Task: estimate the HSEsol result for Ti2BaRaSe6 (space group P3m1).
Answer: unit cell volume (Z = 1) 258.1 Å³

Q: What does PBEsol give for θ-TaN (space group P-6m2)?
A: The volume of the conventional unit cell is 21.23 Å³ and the number of formula units Z is 1.

Task: estimate the HSE06 result for VWRuC (space group P-6m2).
Answer: volume of the unit cell 95.16 Å³ and number of formula units Z 2

Task: estimate the rMS-RPBEl result for AlAuSe2O8 (space group C2/m).
Answer: unit cell volume 398.3 Å³ and number of atoms in the cell 24

Q: What does r²SCAN give for NbRb3F8 (space group P63mc)?
A: The cell volume is 414.0 Å³, the number of atoms in the cell is 24 and the volume per atom is 17.25 Å³.

Q: What does r²SCAN give for CdZn5S2Se4 (space group P1)?
A: The unit cell volume (Z = 1) is 270.7 Å³.

Task: estimate the PBEsol result for Mg6CaSr (space group P4/mmm).
Answer: cell volume V 212.3 Å³ and number of formula units Z 1

Task: estimate the OFR2 result for hcp Tc (space group P63/mmc).
Answer: cell volume 28.14 Å³ and number of atoms in the cell 2

Task: estimate the r²SCAN result for CoTcTi2 (space group Fm-3m).
Answer: volume of the unit cell (16 atoms) 222.6 Å³ and volume per atom 13.91 Å³

Task: estimate the MACE-MPA-0+D3(BJ) (machine-learned potential) result for CaMgFeH6 (space group F-43m).
Answer: unit-cell volume (Z = 4) 283.1 Å³

Q: What does r²SCAN+U give for CuFeO5As (space group Pnma)?
A: The unit cell volume is 378.9 Å³, the number of atoms in the cell is 32 and the volume per atom is 11.84 Å³.

Task: estimate the PBEsol result for CdSnSb2 (space group Amm2).
Answer: conventional cell volume 1102 Å³, number of formula units Z 8 and volume per atom 34.45 Å³

Task: estimate the PBEsol result for CdMgTe2 (space group R3m).
Answer: unit cell volume (hexagonal axes) 405.1 Å³, number of atoms in the cell 12 and volume per atom 33.76 Å³

Task: estimate the r²SCAN result for Rb2BiMoO8P (space group Ibca).
Answer: unit cell volume (104 atoms) 1820 Å³

Task: estimate the r²SCAN result for TaNbCuAl3 (space group R3m).
Answer: conventional cell volume (hexagonal axes, 18 atoms) 269.3 Å³ and volume per atom 14.96 Å³

Q: What does r²SCAN+rVV10 give for K3Mg3Al5Ir4O24 (space group P312)?
A: The cell volume V is 563.5 Å³ and the number of atoms in the cell is 39.

Task: estimate the r²SCAN result for GaCo2Sc5 (space group I4/mcm).
Answer: conventional cell volume (Z = 4) 603.5 Å³

Task: estimate the r²SCAN+SOC result for AuNa3C4N4 (space group R3c).
Answer: cell volume (hexagonal axes) 1162 Å³ and number of atoms in the cell 72

Task: estimate the MACE-MPA-0+D3(BJ) (machine-learned potential) result for AuP2SbSe6 (space group C2).
Answer: unit cell volume (20 atoms) 512.5 Å³ and volume per atom 25.62 Å³

Task: estimate the LDA result for BaCsSbBr6 (space group P312) (remark: doubtful: it relaxed to a cell whose proportions differ from the given one's by over 8%).
Answer: unit cell volume 362.8 Å³, number of atoms in the cell 9 and volume per atom 40.31 Å³

Q: What does PET-OMat-S (machine-learned potential) give for SrPbP (space group P-6m2)?
A: The unit cell volume is 89.48 Å³, the number of atoms in the cell is 3 and the volume per atom is 29.83 Å³.

Q: What does HSE06 give for InTl4Br3I2 (space group C2/m)?
A: The unit cell volume (20 atoms) is 823.9 Å³.

Q: What does r²SCAN+rVV10 give for TlBa4NaN2 (space group R-3m)?
A: The unit-cell volume (hexagonal axes) is 801.4 Å³ and the number of atoms in the cell is 24.

Task: estimate the SevenNet-l3i5 (machine-learned potential) result for α-quartz GeO2 (space group P3221).
Answer: unit cell volume 129.7 Å³ and number of formula units Z 3